First-principles data

- Sc2HfZrN4 (scandium hafnium zirconium nitride) [P2/m, No. 10]: DFT-r2SCAN density of states at the Fermi level with spin-orbit coupling 0.23 per eV per atom, E_coh with spin-orbit coupling 6.95 eV per atom
- TiTaGaC (titanium tantalum gallium carbide) [P6_3mc, No. 186]: DFT-r2SCAN density of states at the Fermi level with spin-orbit coupling 0.28 per eV per atom
- Sr2MgPt2In3 [Cm]: DFT-r2SCAN density of states at the Fermi level with spin-orbit coupling 0.40 per eV per atom
- intermetallic TaW5Mo6 [Immm, No. 71]: DFT-r2SCAN density of states at the Fermi level with spin-orbit coupling 0.42 per eV per atom
- RaAg6Se4 (radium silver selenide) [I4/mmm, No. 139]: DFT-r2SCAN density of states at the Fermi level with spin-orbit coupling 0.00 per eV per atom
- intermetallic LaPtCuSn2 [I-4m2, No. 119]: DFT-r2SCAN density of states at the Fermi level with spin-orbit coupling 0.39 per eV per atom
- intermetallic Pt4CuZnAl2 [R-3m, No. 166]: DFT-r2SCAN density of states at the Fermi level with spin-orbit coupling 0.43 per eV per atom, E_coh with spin-orbit coupling 4.86 eV per atom
- VW4Si3 (vanadium tungsten silicide) [I4/mcm, No. 140]: DFT-r2SCAN density of states at the Fermi level with spin-orbit coupling 0.44 per eV per atom, E_coh with spin-orbit coupling 6.40 eV per atom
- Mg14ZnSb (magnesium zinc antimonide) [P-6m2, No. 187]: DFT-r2SCAN density of states at the Fermi level with spin-orbit coupling 0.34 per eV per atom
- intermetallic Ta3Ru4Ga [P4/mmm, No. 123]: DFT-r2SCAN density of states at the Fermi level with spin-orbit coupling 0.75 per eV per atom
- L12 Pt3Y: DFT-r2SCAN density of states at the Fermi level with spin-orbit coupling 0.76 per eV per atom, E_coh with spin-orbit coupling 5.89 eV per atom
- TaTe4 (tantalum telluride) [P4/mcc, No. 124]: r2SCAN+rVV10 density of states at the Fermi level with spin-orbit coupling 0.29 per eV per atom
- intermetallic Hf11Ga10 [I4/mmm, No. 139]: DFT-r2SCAN density of states at the Fermi level with spin-orbit coupling 0.47 per eV per atom
- Ti6VIr5 [Cmmm]: DFT-r2SCAN density of states at the Fermi level with spin-orbit coupling 0.46 per eV per atom, E_coh with spin-orbit coupling 6.23 eV per atom
- Y3Pt2In3 [P-62m]: DFT-r2SCAN density of states at the Fermi level with spin-orbit coupling 0.52 per eV per atom
- intermetallic Sc2PtZn [P4/mmm, No. 123]: DFT-r2SCAN density of states at the Fermi level with spin-orbit coupling 0.59 per eV per atom, E_coh with spin-orbit coupling 4.54 eV per atom
- MgPd2Sn2 [Pmmn]: DFT-r2SCAN density of states at the Fermi level with spin-orbit coupling 0.29 per eV per atom
- CaPt2GaGe [P4/nmm]: DFT-r2SCAN density of states at the Fermi level with spin-orbit coupling 0.56 per eV per atom
- intermetallic PtCuGa [P3m1, No. 156]: DFT-r2SCAN density of states at the Fermi level with spin-orbit coupling 0.26 per eV per atom
- intermetallic Pt5Cu6Ag [Cmmm, No. 65]: DFT-r2SCAN density of states at the Fermi level with spin-orbit coupling 0.54 per eV per atom
- intermetallic CaAgAu4In2 [R-3m, No. 166]: DFT-r2SCAN density of states at the Fermi level with spin-orbit coupling 0.37 per eV per atom
- intermetallic BaInBi3 [Pmn2_1, No. 31]: r2SCAN+rVV10 density of states at the Fermi level with spin-orbit coupling 0.52 per eV per atom
- intermetallic HfAgIn [Cmcm, No. 63]: DFT-r2SCAN density of states at the Fermi level with spin-orbit coupling 0.38 per eV per atom
- LaPtSi (lanthanum platinum silicide) [I4_1md, No. 109]: DFT-r2SCAN density of states at the Fermi level with spin-orbit coupling 0.61 per eV per atom, E_coh with spin-orbit coupling 5.79 eV per atom
- ZrTe [P-6m2]: DFT-r2SCAN density of states at the Fermi level with spin-orbit coupling 0.12 per eV per atom
- intermetallic Cu2Au5Ga [I4/mmm, No. 139]: DFT-r2SCAN density of states at the Fermi level with spin-orbit coupling 0.32 per eV per atom
- La2MgAu4Ga3 [P-4m2]: DFT-r2SCAN density of states at the Fermi level with spin-orbit coupling 0.57 per eV per atom
- intermetallic Mg2Ru2Sn [P4/mbm, No. 127]: DFT-r2SCAN density of states at the Fermi level with spin-orbit coupling 0.58 per eV per atom
- Ag4Au [C2/m]: DFT-r2SCAN density of states at the Fermi level with spin-orbit coupling 0.25 per eV per atom
- intermetallic Pt12Sn3Bi [P4/mmm, No. 123]: DFT-r2SCAN density of states at the Fermi level with spin-orbit coupling 0.29 per eV per atom
- Hf2ZrSn [Cmcm]: DFT-r2SCAN density of states at the Fermi level with spin-orbit coupling 0.50 per eV per atom
- intermetallic ScPd3Sn2 [Cmmm, No. 65]: DFT-r2SCAN density of states at the Fermi level with spin-orbit coupling 0.40 per eV per atom